Crystal & Space group & Theory & Remark & Total magnetic moment per formula unit [μB] \\
\hline
PdNb$_{2}$S$_{4}$ (palladium niobium sulfide) & Pbam & r2SCAN+rVV10 & - & 0.00 \\
orthorhombic CaBr$_{2}$ & - & r2SCAN+rVV10 & - & 0.00 \\
LaAuZnAs2 & Cm & r2SCAN+rVV10 & - & 0.00 \\
NaSr$_{3}$SiS$_{3}$ & Pban & r2SCAN & - & 0.00 \\
Ba8CuZnGa2N8 & Pmmm & optB86b-vdW & - & 0.00 \\
SnAsTe & P$\bar{3}$m1 & vdW-DF3-opt2 & - & 0.00 \\
MgSc2Te4 & Fd-3m & r2SCAN & - & 0.00 \\
FeGe (iron germanide) & I$\bar{4}$m2 & r2SCAN & - & 0.00 \\
Ta$_{9}$VO$_{25}$ (tantalum vanadium oxide) & I$\bar{4}$ & r2SCAN & - & 0.00 \\
NiSbO$_{4}$ & I4$_{1}$md & PBEsol & - & 0.99 \\
CuPbF$_{6}$ (copper lead fluoride) & P3 & N12 & another spin order may be lower & 0.76 \\
HfO2 & P4/nmm & PBE & - & 0.00 \\
PbCu$_{3}$O$_{4}$ (lead copper oxide) & Pm$\bar{3}$n & r2SCAN+U & - & 0.00 \\
Mn$_{4}$AlSnGe (manganese aluminum tin germanide) & P4mm & r2SCAN & the magnetic order is undecided & 0.6 \\
RbUO$_{3}$ (rubidium uranium oxide) & Pm$\bar{3}$m & PBE & - & 0.00 \\
UNTe & P4/nmm & rVV10 & - & 1.00 \\